Task: estimate the DFT (r2SCAN) result for the Cr-Zn compound CrZn5 (space group Cmmm).
Answer: slope of ln(magnetic moment) vs. ln(volume) 0.67 and bulk modulus 93.2 GPa

Task: estimate the DFT (r2SCAN) result for the Fe-Pd-Pt compound Fe2PdPt (space group P4/mmm).
Answer: slope of ln(magnetic moment) vs. ln(volume) 0.33 and bulk modulus 199 GPa

Q: What does DFT (r2SCAN) give for the Co-Ni compound CoNi4 (space group R-3m)?
A: The slope of ln(magnetic moment) vs. ln(volume) is 0.67 and the bulk modulus is 220 GPa.

Task: estimate the DFT (r2SCAN) result for WFeRu2 (space group P4/mmm).
Answer: slope of ln(magnetic moment) vs. ln(volume) 2.08 and bulk modulus 260 GPa